First-principles data

formula  space group  functional  result
TaI5Cl6  P-1  r²SCAN+rVV10  average Ta Bader charge 2.60 e; average I Bader charge 0.15 e; average Cl Bader charge -0.56 e
C$_{4}$H$_{17}$MnN$_{3}$O$_{10}$S  P-1  r²SCAN+U+rVV10  average N Bader charge -1.32 e; average H Bader charge 0.53 e; average Mn Bader charge 1.61 e; average C Bader charge 0.70 e; average O Bader charge -1.34 e; average S Bader charge 4.07 e
BaAu$_{2}$BiSb  P4/nmm  r²SCAN+rVV10  average Ba Bader charge 1.35 e; average Au Bader charge -0.75 e; average Bi Bader charge 0.09 e; average Sb Bader charge 0.06 e
C$_{13}$H$_{11}$NS$_{2}$  P-1  r²SCAN+rVV10  average N Bader charge -1.30 e; average S Bader charge 0.12 e
PdAlO$_{2}$  R-3m  r²SCAN  average Pd Bader charge 0.46 e; average Al Bader charge 2.59 e; average O Bader charge -1.52 e
Ti4V2In3N3  C2/c  r²SCAN  average Ti Bader charge 1.45 e; average V Bader charge 1.08 e; average In Bader charge -0.76 e; average N Bader charge -1.89 e
LaYMg  Cmcm  r²SCAN  average La Bader charge 0.14 e; average Y Bader charge 0.61 e; average Mg Bader charge -0.76 e
Ni$_{2}$In$_{9}$  P2/m  r²SCAN  average Ni Bader charge -0.44 e; average In Bader charge 0.10 e
Y$_{2}$Ni$_{3}$Ga$_{4}$Al  P-4m2  r²SCAN  average Y Bader charge 1.72 e; average Ni Bader charge -0.80 e; average Ga Bader charge -0.60 e; average Al Bader charge 1.35 e
Sr$_{5}$AgAu  P2$_{1}$/m  r²SCAN  average Sr Bader charge 0.92 e; average Ag Bader charge -2.14 e; average Au Bader charge -2.46 e
EuSnTeO6  P312, trigonal  r²SCAN  average Eu Bader charge 1.85 e; average Sn Bader charge 2.54 e; average Te Bader charge 3.28 e; average O Bader charge -1.28 e
KBiGeS$_{3}$  P2$_{1}$/m  r²SCAN+rVV10  average K Bader charge 0.83 e; average Bi Bader charge 1.38 e; average Ge Bader charge 0.73 e; average S Bader charge -0.98 e
Ba2AlBiAs  P21/m  r²SCAN+rVV10  average Ba Bader charge 1.27 e; average Al Bader charge 0.96 e; average Bi Bader charge -1.57 e; average As Bader charge -1.94 e
Cs$_{2}$Ni$_{3}$PuF$_{12}$  C2/m  r²SCAN+U  average Cs Bader charge 0.94 e; average Ni Bader charge 1.50 e; average Pu Bader charge 2.76 e; average F Bader charge -0.76 e
C10H16Cl2Si2  P21/c  r²SCAN+rVV10  average Si Bader charge 2.94 e; average C Bader charge -0.49 e; average H Bader charge 0.04 e; average Cl Bader charge -0.80 e
Mn$_{3}$P  I-4  r²SCAN  average Mn Bader charge 0.45 e; average P Bader charge -1.35 e